Calculated properties

Calculations on the (011) facet of Pd4Te (space group Fdd2) with r²SCAN yield a surface energy σ of 1.01 J m⁻².
With r2SCAN+rVV10, we obtain for the (001) facet of Zn4Sb2Te3 (space group P21212) a surface energy σ of 0.50 J m⁻².
Calculations on the (100) facet of NdCoSi3 (space group I4mm) (NdCoSi3 termination above NdCoSi3) with r²SCAN yield a surface energy σ of 1.29 J m⁻².
With r²SCAN, we obtain for the (10-10) facet of TaMnGe (space group P-62m) (22.2 Å film) (remark: doubtful) a surface energy σ of 2.25 J m⁻².
Calculations on the (001) surface of CaLaCuSe2S (space group Cmcm) (ending in half a plane of CaCuS over Se) with r²SCAN yield a surface energy σ of 0.57 J m⁻².
Calculations on the (001) facet of CsBi2CuSe4 (space group Cmc21) with r2SCAN+rVV10 yield a surface energy σ of 0.37 J m⁻².
Calculations on the (112) surface of Re2FeSi (space group Imm2) with r²SCAN yield a surface energy σ of 2.47 J m⁻².
With r²SCAN, we obtain for the (104) surface of CdZnSb3As (space group P41) (remark: may be polar) a surface energy σ of 0.43 J m⁻².
With GGA-PBEsol, we obtain for the (11-20) facet of RuCo2PtAl4 (space group R-3m) (4.1 Å film) a surface energy σ of 2.26 J m⁻².
With r²SCAN, we obtain for the (116) facet of CuAl2AsSe2 (space group I-4m2) (CuAl2AsSe2 termination above CuAl2AsSe2) a surface energy σ of 0.60 J m⁻².
With WC, we obtain for the (001) facet of BaMgS2 (space group Pmmn) (9.4 Å film) (remark: doubtful: it includes the strain energy of another functional's geometry) a surface energy σ of 0.41 J m⁻².
With r²SCAN, we obtain for the (110) facet of SrCaAuAg (space group F-43m) (5.2 Å film) a surface energy σ of 0.51 J m⁻².
Calculations on the (10-12) facet of BaCa2Se3 (space group P-3m1) (BaCa2Se3 termination above BaCa2Se3) with r2SCAN+rVV10 yield a surface energy σ of 0.49 J m⁻².
Calculations on the (01-12) facet of ScTi2Mo2Tc2 (space group R-3m) with r²SCAN yield a surface energy σ of 2.51 J m⁻².
With r2SCAN+U, we obtain for the (311) surface of MnRh2O4 (space group Fd-3m) a surface energy σ of 1.73 J m⁻².
With r²SCAN, we obtain for the (116) facet of ordered BeSn0.5Ge0.5P2 (space group I-4) a surface energy σ of 1.13 J m⁻².